Task: estimate the r2SCAN, Reuss's bound at 300 K result for GaSbO4 (I41md).
Answer: BR (300 K, r2SCAN) 201.9 GPa

Task: estimate the r2SCAN+rVV10, Reuss's bound at 300 K result for Ba2Zn2Sb3 (C2/m).
Answer: BR (300 K, r2SCAN) 38.9 GPa